r²SCAN+U run on PuLi2RbCl6 (R-3, #148) finished: energy above hull (E_hull) = 34 meV per atom, mass per unit volume = 3.04 g/cm3
r2SCAN run on Zn5Au4Sr2 (Fmmm, #69) finished: ε″ (interband, 3 eV) = 7.2, ε″ (interband, 5 eV) = 4.2
HSE06 run on MoLa6O12 (R-3, #148) finished: calculated E_gap = 3.92 eV
r2SCAN run on Zn4CoY (Pmma, #51) finished: average Bader volume of Y = 16.1 Å³, average Bader volume of Co = 14.8 Å³, average Bader volume of Zn = 16.6 Å³